1. SrRuPdGe2 (I-4m2): r2SCAN meta-GGA occupation n_4p per Ge atom 3.0, centre of gravity of the occupied Ge 4p states with respect to the Fermi energy -3.36 eV
2. La3SnO (C2/m): r²SCAN+rVV10 occupation n_5p per Sn atom 2.9, centre of gravity of the occupied Sn 5p states with respect to the Fermi energy -1.73 eV, occupation n_2p per O atom 4.7, centre of gravity of the occupied O 2p states with respect to the Fermi energy -5.25 eV